{"formula": "phosphonium bromide", "sg": "P4/nmm", "experimental value": "formation enthalpy -127.6 kJ/mol (298 K)", "xc": "r2SCAN+rVV10", "formation energy from the elements [eV per atom]": -0.23}
{"formula": "RaCN2", "sg": "R-3m", "xc": "r2SCAN", "formation energy from the elements [eV per atom]": -0.84}
{"formula": "Fe3Al8", "sg": "C2/c", "xc": "r2SCAN", "formation energy from the elements [eV per atom]": -0.22}
{"formula": "RbKLaYO4", "sg": "P2/m", "xc": "LDA", "formation energy from the elements [eV per atom]": -2.97}
{"formula": "lead(II) chromate", "sg": "P2_1/c", "experimental value": "formation enthalpy -930.9 kJ/mol (298.15 K)", "xc": "r2SCAN", "formation energy from the elements [eV per atom]": -1.76}
{"formula": "natrochalcite-type RbCu2H3Se2O10", "xc": "r2SCAN", "formation energy from the elements [eV per atom]": -0.97}
{"formula": "LaScAl4", "sg": "F-43m", "case": "superlattice period 1 + 1", "xc": "PBEsol", "formation energy from the elements [eV per atom]": -0.44}
{"formula": "Sr2P4O12·6H2O", "sg": "P-1", "experimental value": "Sr(H2PO4)2(H2O) (phase not stated): formation enthalpy -819.4 kcal/mol (298 K)", "xc": "r2SCAN", "formation energy from the elements [eV per atom]": -1.89}
{"formula": "YMg3Pd", "sg": "P21/m", "xc": "r2SCAN", "formation energy from the elements [eV per atom]": -0.40}
{"formula": "Nd2Pd3Sb4", "sg": "Pnma", "xc": "r2SCAN+rVV10", "formation energy from the elements [eV per atom]": -0.90}
{"formula": "Na2SnZrSe4", "sg": "P2/m", "xc": "PET-OMAD-S (machine-learned potential)", "formation energy from the elements [eV per atom]": -1.08}
{"formula": "PtAuSn4", "sg": "P4/mmm", "xc": "AM05", "remark": "doubtful: it includes the strain energy of another functional's geometry", "formation energy from the elements [eV per atom]": -0.21}